First-principles data

intermetallic CuNiBi₂In₈ [I4/mmm, tetragonal] by rVV10 -> electronic density of states near the Fermi level (within about 0.4 eV) 0.459 states/eV per atom
Ga₆Se₃S₂ [C2/m, monoclinic] by DFT (PBEsol) -> electronic density of states near the Fermi level (within about 0.4 eV) 0.327 states/eV per atom
zirconium tin selenide (ZrSn₃Se₈) [P2/m, monoclinic] by r2SCAN meta-GGA -> electronic density of states near the Fermi level (within about 0.4 eV) 0.234 states/eV per atom
Hf3Zr3MnInBi [P3], 2 + 2 superlattice by DFT-LDA -> electronic density of states near the Fermi level (within about 0.4 eV) 1.027 states/eV per atom
YTaN2 [P63/mmc] by r2SCAN+rVV10 -> electronic density of states near the Fermi level (within about 0.4 eV) 0.038 states/eV per atom
WCrSi4C6 [P3m1], +1.6% biaxial strain in the (0001) plane by HSE06 hybrid DFT -> electronic density of states near the Fermi level (within about 0.4 eV) 0.129 states/eV per atom, spin polarisation near the Fermi level 19.09 %, maximum local spin moment 2.394 μB
chromium silver mercury selenide (Cr₄AgHgSe₈) [F4̄3m, cubic] by r2SCAN meta-GGA -> electronic density of states near the Fermi level (within about 0.4 eV) 0.292 states/eV per atom, spin polarisation near the Fermi level 48.20 %, Hill-averaged shear modulus G_H 18.86 GPa, modulus of elasticity (Hill average) 52.02 GPa, stiffness matrix element C11 91.64 GPa, stiffness matrix element C12 61.61 GPa
YSc₂PtGa₃Ge₂ [Amm2, orthorhombic], neutral interstitial hydrogen atom, 36-atom cell by TM -> electronic density of states near the Fermi level (within about 0.4 eV) 0.405 states/eV per atom